At the PBEsol level, HfTi3CN2 in #1 shows a volume of 11 Å³ per atom.

According to r2SCAN, VCoAs in #216 has a volume of 14 Å³ per atom.

According to PBEsol, V2WN3 in #143 (-1% biaxial strain in the (0001) plane) has a volume of 9 Å³ per atom.

At the optPBE-vdW level, germanium diselenide in #186 (-3% biaxial strain in the (0001) plane) shows a volume of 23 Å³ per atom.

According to r2SCAN, NbSeBr in #160 has a volume of 24 Å³ per atom.

At the r2SCAN level, TaRhCoPt in #47 (+0.5% uniaxial strain along [001]) shows a volume of 14 Å³ per atom.

At the MACE-MPA-0 (machine-learned potential) level, FePd6Au in #123 shows a volume of 15 Å³ per atom.

According to r2SCAN, La2LuScO6 in #187 has a volume of 19 Å³ per atom.

At the r2SCAN level, LiGaSnSe4 in C2 shows a volume of 27 Å³ per atom.

According to CHGNet 0.3.0 (machine-learned potential), Ta3VO10 in P1 has a volume of 12 Å³ per atom.

According to r2SCAN, Fe3Al2Ge in #194 has a volume of 13 Å³ per atom.

At the r²SCAN+U+rVV10 level, CsTlFe2I8 in #147 shows a volume of 44 Å³ per atom.